r2SCAN+rVV10 gives Bi2Eu2RbCs [#99] a computed band gap of 0.29 eV.

r2SCAN gives MnY2O2Se2 [#36] a volume of 18.4 Å³ per atom.

r2SCAN gives PtMnBi2O8 [#65] a sizes of spin moments (with spin-orbit coupling, Mn) of 2.96 μB.

r2SCAN predicts that RuInBiO6 [#163] has a shear modulus of 63.0 GPa, a Young's modulus of 159 GPa, a Poisson ratio of 0.26, a density of 7.48 g/cm³, a hydrostatic bulk modulus of 105 GPa and a universal anisotropy index of 0.69.